First-principles data

[r²SCAN] barium calcium tungsten oxide (I4/m, #87): gap slope with pressure = 12.6 meV/GPa, computed gap slope with log volume = -1.56 eV, computed least direct gap slope with log volume = -1.78 eV, hydrostatic bulk modulus = 124 GPa
[r²SCAN] CaF6NaPu (P3, #143): energy above hull = 5 meV/atom, cohesive energy = 5.23 eV/atom, density = 5.99 g/cm³, formation energy with spin-orbit coupling = -3.915 eV/atom
[r2SCAN with HSE06 band edges] aluminium nitride, As_Al, growth conditions giving the lowest defect formation energy: formation energy with Fermi level in mid gap = 3.54 eV
[r2SCAN+rVV10] chromium antimony trisulfide (P21/m, #11): volume = 21.2 Å³ per atom
[vdW-DF-cx] CaP4Sc2Ti (P2/m, #10): computed band gap = 0.00 eV
[r²SCAN] AgPt2 (P3, #143), Co_Pt (site 1 of 4), 1 out of 24: density of states within about 0.4 eV of the Fermi level = 0.741 states/eV per atom, spin polarisation near the Fermi level = -2.57 %, net spin moment of the cell = 3.194 μB, largest spin moment on one atom = 2.335 μB
[HSE] ordered Ta0.25Nb0.75Se2 (Pm, #6): sizes of the largest moments within atomic spheres (Nb) = 0.63 μB, sizes of the largest moments within atomic spheres (Ta) = 0.14 μB
[r2SCAN+rVV10 with HSE06 band edges] SiS2 (P21/c), As on Si's site: zero phonon line (hole capture at charge -1) = 2.13 eV, relaxation energy (hole capture at charge -1) = 0.49 eV, mean phonon energy (hole capture at charge -1) = 38 meV, lower bound on the Huang Rhys factor (hole capture at charge -1) = 12.8, classical barrier to nonradiative capture (hole capture at charge -1) = 1.37 eV, emission peak if radiative (hole capture at charge -1) = 1.64 eV
[r2SCAN+U] FeO6Sr2U (P21/c, #14), (10-1)-oriented surface, O-terminated, with O beneath: moment within spheres of topmost atoms (Fe) = 3.20 μB
[r2SCAN+D4] yttrium sesquiselenide (R-3m, #166): energy of formation = -2.12 eV per atom
[GGA-PBEsol] InRu3Ta2 (P4/mmm, #123) (remark: without LO-TO splitting): top optical phonon = 223 cm⁻¹
[r²SCAN] CoCs2O3 (Cmce, #64): mean spins with what they induce (Co) = 4.53 μB
[r2SCAN+rVV10] GaSe3Te4Y8 (R-3m, #166): interband ε2 (0.5 eV) = 47, interband ε2 (0.75 eV) = 14, interband ε2 (1 eV) = 8.4, interband ε2 (1.25 eV) = 15, interband ε2 (1.5 eV) = 12, interband ε2 (2 eV) = 6.3
[r²SCAN] silver dithionate (P21/m, #11): energy of formation = -0.58 eV per atom
[r2SCAN+U] CoLi2Na2O6Te (C2, #5): energy above hull = 1 meV/atom, density = 4.53 g/cm³, formation energy with spin-orbit coupling = -1.791 eV/atom
[r²SCAN] Ba3Cu2O10PtY2 (C2/m, #12): vibrational free energy (50 K) = 53 meV/atom, vibrational free energy (100 K) = 51 meV/atom, vibrational free energy (200 K) = 39 meV/atom, vibrational free energy (298 K) = 18 meV/atom, vibrational free energy (600 K) = -84 meV/atom, vibrational free energy (1000 K) = -277 meV/atom
[HSE] C6HN2OS4 (Fdd2, #43): computed gap of one spin = 1.83 eV
[r²SCAN] CNb3P (Cmcm, #63): mean Bader charge (Nb) = 1.17 e, mean Bader charge (C) = -1.87 e, mean Bader charge (P) = -1.63 e
[r2SCAN+rVV10 with HSE06 band edges] silica(100) (P41212)/germanium telluride (11-20) (R3m) heterojunction: valence offset (film less substrate) = -4.16 eV, conduction offset (film less substrate) = 2.69 eV
[r²SCAN] B2HfNi2 (I4/mmm, #139): width of hyperbolic range = 0.00 eV, mean interband ε2 from 800 to 2500 nm = 45
[MACE-MPA-0 (machine-learned potential)] ordered Mg0.2Hg0.6Zn0.2Te (R3m, #160), +1.2% uniaxial strain parallel to [11-20]: energy relative to the unstrained cell = 0.610 meV/atom, uniaxial stress, positive in tension = 0.463 GPa
[HSE] Ba7O16Pb (I4/mmm, #139): density = 6.02 g/cm³
[r2SCAN+rVV10] Ba2GaTiSe5 (Cmc21): distance to the next valence band of its spin = 1.07 eV
[r²SCAN] Au2BaO16S4 (C2/m, #12): computed band gap = 2.29 eV
[r2SCAN+rVV10] monolayer SnSe on In(001): unrelaxed work of separation = 0.508 J/m², spacing = 3.091 Å, work function of the contact = 3.973 eV, change of vacuum level on adding the sheet = -0.021 eV
[r²SCAN] cadmium sulfide (000-1)/YIr interface: interface energy = -1.23 J/m²
[r²SCAN] Li4OsH6 (R-3c), at 300 K: frequency below which heat is carried (50%) = 61 cm-1, frequency below which heat is carried (90%) = 169 cm-1
[HSE] Mn4MoTi (F-43m, #216), Ti_Mo (q = 0), cell size N_atoms = 24: density of states within about 0.4 eV of the Fermi level = 0.828 states/eV per atom
[r2SCAN+U] O7Si2Ti2 (Fdd2, #43): shear modulus = 74 GPa, Young's modulus = 192 GPa
[r2SCAN+rVV10] AlBi3S6 (Cmc21, #36): switching barrier upper bound = 271 meV/atom, polar well depth upper bound = 210 meV/atom, non-polar reference's energy above the crystal = 210 meV/atom
[r²SCAN] potassium hydride (Fm-3m, #225), calculated at 300 K: cubic forces at classical thermal displacements percent of harmonic = 25, four phonon percent of heat carrying phonons scattering = 32, tunnelling percent of conductivity = 1
[r²SCAN] Cd5Hg3S8 (P3m1), +1.6% biaxial strain in the (11-20) plane: lattice constant a = 4.213 Å, lattice constant c = 27.63 Å, density = 5.650 g/cm³, mean distance to the nearest neighbour = 2.565 Å, shortest distance from Hg to its first shell of neighbours = 2.575 Å, longest distance from Hg to its first shell of neighbours = 2.589 Å